Within DFT (PBEsol), Zr9S2 (P21/c, #14) (wavelength: 633, thickness: 10) is found to have a CIELAB b* of 2, a C* value in CIELAB colour space of 2, a flat-surface absorptance averaged over the solar spectrum of 37 %, a light transmittance τ_v of a layer of thickness 10 nm under daylight illumination of 18 %, a hyperbolic window width ΔE of 0.00 eV and a difference in reflectivity between polarization directions at a wavelength of 633 nm of 1 points.